Computed values

crystal, symmetry, observed, theory, formation energy [eV per atom]
ordered Mg0.5Zn1.5CuO3, "P31m, no. 157", -, SevenNet-0 (machine-learned potential), -1.29
Cr3Pd12Ga, "P4/mmm, no. 123", -, r2SCAN meta-GGA, -0.23
La2Pt6Sb, C2/m, -, r2SCAN meta-GGA, -0.95
BaPbTa2O6, "P4/mmm, no. 123", -, MACE-MPA-0 (machine-learned potential), -2.62
magnesium metavanadate, "P-3, no. 147", MgV2O6 (C2/m): formation enthalpy -2200.5 kJ/mol (298 K), r2SCAN meta-GGA, -2.65
BaPdCu, "P63/mmc, no. 194", -, r2SCAN+rVV10, -0.30
Ni12AlAs3, "P4/mmm, no. 123", -, r2SCAN meta-GGA, -0.21
MgAl2GeO6, "R-3, no. 148", -, r2SCAN meta-GGA, -2.75
Zn6Te5Se, "Cm, no. 8", -, PET-MAD-S 1.6 (machine-learned potential), -0.63
Ca4Rh2CuZn, "P-6m2, no. 187", -, r2SCAN+rVV10, -0.27
CrGa, "R-3m, no. 166", -, DFT (PBEsol), 0.02
tetragonal silicon disulfide, "I-42d, no. 122", SiS2 (Ibam): formation enthalpy -250.6 kJ/mol (298 K), r2SCAN+rVV10, -0.75